DFT results

1. HfPd3Al2 in P-3m1: r²SCAN bare intraband plasma frequency ħω_p 4.26 eV, minimum unscreened plasma energy over polarizations 3.80 eV, energy of the lowest-lying plasmon 15.60 eV, plasmonic figure of merit −ε′/ε″ at 633 nm 0.20, solar absorptance of an opaque sample 42 %, visible light transmittance of a 10 nm film 38 %
2. barium calcium aluminum germanide Ba2Ca3Al3Ge4 in P-62m: r²SCAN bare intraband plasma frequency ħω_p 2.34 eV, minimum unscreened plasma energy over polarizations 1.35 eV, energy of the lowest-lying plasmon 0.91 eV, photon-energy span of the clear window above the plasmon 0.00 eV, solar absorptance of an opaque sample 60 %, visible light transmittance of a 10 nm film 33 %
3. Sr3Zn3Al2 in Cmcm: r²SCAN bare intraband plasma frequency ħω_p 3.02 eV, minimum unscreened plasma energy over polarizations 2.14 eV, energy of the lowest-lying plasmon 11.00 eV, plasmonic figure of merit −ε′/ε″ at 633 nm 0.28, solar absorptance of an opaque sample 40 %, visible light transmittance of a 10 nm film 28 %
4. Y2RhGa2 in C2/m: r²SCAN bare intraband plasma frequency ħω_p 2.75 eV, minimum unscreened plasma energy over polarizations 1.71 eV, energy of the lowest-lying plasmon 13.88 eV, plasmonic figure of merit −ε′/ε″ at 633 nm 0.12, solar absorptance of an opaque sample 45 %, visible light transmittance of a 10 nm film 31 %
5. Heusler Co2TiSi: r²SCAN bare intraband plasma frequency ħω_p 2.98 eV, energy of the lowest-lying plasmon 20.47 eV, solar absorptance of an opaque sample 55 %, visible light transmittance of a 10 nm film 25 %, average interband contribution to Im(ε) in the 800–2500 nm range 9.0
6. titanium palladium nitride Ti2PdN in Cmcm: r²SCAN bare intraband plasma frequency ħω_p 3.61 eV, minimum unscreened plasma energy over polarizations 2.66 eV, energy of the lowest-lying plasmon 12.60 eV, solar absorptance of an opaque sample 42 %, visible light transmittance of a 10 nm film 21 %, spectral width of the hyperbolic regime 0.00 eV
7. Sc-Ru-In compound Sc5RuIn2 in Pbam: r²SCAN bare intraband plasma frequency ħω_p 2.21 eV, minimum unscreened plasma energy over polarizations 2.04 eV, energy of the lowest-lying plasmon 13.01 eV, plasmonic figure of merit −ε′/ε″ at 633 nm 0.04, solar absorptance of an opaque sample 44 %, visible light transmittance of a 10 nm film 28 %
8. FeB2 in Pmmn: r²SCAN bare intraband plasma frequency ħω_p 2.24 eV, minimum unscreened plasma energy over polarizations 1.77 eV, energy of the lowest-lying plasmon 10.03 eV, solar absorptance of an opaque sample 53 %, visible light transmittance of a 10 nm film 31 %, spectral width of the hyperbolic regime 0.00 eV